First-principles data

hexagonal Zn6Au4Y (space group P-6m2, no. 187) / r²SCAN / energy above hull: 14 meV/atom / cohesive energy: 2.81 eV/atom / states at Fermi level: 0.37 per eV per atom / unenhanced Sommerfeld coefficient: 9.6 mJ/(mol K²) / density: 10.95 g/cm³ / formation energy with spin-orbit coupling: -0.404 eV/atom